First-principles data

With r2SCAN+rVV10, we obtain for F6 Te1 [Pnma] a formation energy from the elements of -2.22 eV atom⁻¹.